Calculated properties

At the r²SCAN level, Ni5LaB2 in Immm shows an energy above the ground-state hull of 68 meV atom⁻¹, a cohesive energy per atom of 5.29 eV atom⁻¹, a total DOS at the Fermi energy of 0.42 per eV per atom, a bare linear specific-heat coefficient γb of 8.00 mJ/(mol K²) and a density ρ of 8.08 g/cm3.